Simulation summary

crystal	symmetry	theory	remark	result
K$_3$RbCl$_8$F$_4$	I4/mmm	DFT-HSE06	-	unit cell volume 830.0 Å³; number of formula units Z 2
MgWO$_4$ (magnesium tungsten oxide)	F-43m	DFT-PBE	-	unit cell volume (24 atoms) 643.0 Å³
epsilon-FeO(OH)	Pmn21	r2SCAN+U+rVV10	-	volume of the conventional unit cell (8 atoms) 65.84 Å³
Hf$_2$GaO	R3m	MACE-MPA-0 (machine-learned potential)	doubtful: it relaxed to a cell whose proportions differ from the given one's by over 8%	unit-cell volume (hexagonal axes) 189.2 Å³; number of formula units Z 3; volume per atom 15.77 Å³
Nb2Mn	I4/mmm	DFT (LDA)	-	unit cell volume 89.04 Å³; number of atoms in the cell 6; volume per atom 14.84 Å³
In$_3$Ga$_3$As$_2$Sb$_4$	C222	HSE12s	-	cell volume V 568.5 Å³; number of formula units Z 2
AlN	R3m	MACE-MPA-0 (machine-learned potential)	-	volume of the conventional unit cell (hexagonal axes) 321.3 Å³; number of atoms in the cell 30; volume per atom 10.71 Å³
CdHgZn$_2$S$_4$	Fmm2	DFT-HSE06	-	conventional cell volume 726.6 Å³; number of formula units Z 4
ZrMo2O7	P21	r2SCAN+rVV10	-	cell volume 471.6 Å³; number of formula units Z 4
ZrS$_2$ (zirconium(IV) sulfide)	P-3m1	PBE+D3(BJ)	-	volume of the unit cell (3 atoms) 65.37 Å³; volume per atom 21.79 Å³
TiNb$_5$Ni$_9$	Cm	DFT-PBEsol	-	cell volume V 391.9 Å³; number of atoms in the cell 30; volume per atom 13.06 Å³
Ce2CdN2Te2	P42/nmc	DFT-r2SCAN	-	unit-cell volume 330.3 Å³; number of atoms in the cell 14
W3Mo	Cmmm	SevenNet-l3i5 (machine-learned potential)	-	unit cell volume 129.0 Å³; number of formula units Z 2
ZrOsCoGa	F-43m	PET-OMat-S (machine-learned potential)	-	unit cell volume (Z = 4) 241.1 Å³
c-zirconium(IV) nitride	-	r2SCAN+rVV10	-	volume of the conventional unit cell (28 atoms) 308.3 Å³
K$_2$FeO$_3$	Pbcn	r2SCAN+U	-	cell volume V (Z = 4) 368.9 Å³
TaNb$_5$W$_4$	P4/mmm	DFT-r2SCAN	-	cell volume V 170.4 Å³; number of formula units Z 1; volume per atom 17.04 Å³
Rb2Cs2Se3S3	Cm	PBE+D3(BJ)	-	volume of the unit cell 666.8 Å³; number of formula units Z 2; volume per atom 33.34 Å³
V$_2$GeN	P6$_3$/mmc	DFT-r2SCAN	-	cell volume V 95.20 Å³; number of atoms in the cell 8; volume per atom 11.90 Å³
LuY2CuO6	Cmme	DFT-r2SCAN	-	unit cell volume (Z = 4) 509.6 Å³
Pt$_5$Cu$_3$	R-3m	PET-OMat-S (machine-learned potential)	-	cell volume (hexagonal axes) 344.9 Å³; number of atoms in the cell 24
C15 EuPd$_2$	-	PET-OMat-S (machine-learned potential)	-	unit-cell volume (24 atoms) 481.0 Å³; volume per atom 20.04 Å³
ZrHfO4	P-4m2	rev-vdW-DF2	-	unit cell volume 66.62 Å³; number of formula units Z 1
Lu2BiTe	R-3m	SevenNet-l3i5 (machine-learned potential)	-	cell volume (hexagonal axes) 352.6 Å³; number of atoms in the cell 12
Cu$_2$NiAl$_3$	P4/mmm	DFT-r2SCAN	-	conventional cell volume 74.75 Å³; number of formula units Z 1
K$_2$IrBrF$_5$	Cmcm	DFT-r2SCAN	-	cell volume (36 atoms) 688.3 Å³
MgIn$_2$SnN$_4$	I-42m	DFT (LDA)	-	volume of the conventional unit cell 233.5 Å³; number of atoms in the cell 16
HgZnS2	R3m	r2SCANh	-	unit cell volume (hexagonal axes) 270.6 Å³; number of formula units Z 3
Sn$_2$VSSe$_5$	P3m1	r2SCAN+D3(BJ)	-	conventional cell volume (9 atoms) 215.0 Å³
Ba2OS	R-3m	MS1	-	unit cell volume (hexagonal axes) 322.4 Å³; number of formula units Z 3; volume per atom 26.86 Å³
ZnPt(CN)$_4$ (zinc tetracyanoplatinate)	P4$_2$/mcm	DFT-r2SCAN	-	volume of the conventional unit cell 385.8 Å³; number of atoms in the cell 20; volume per atom 19.29 Å³
LiBaVO4	P63	r2SCAN+rVV10	-	unit cell volume (14 atoms) 211.8 Å³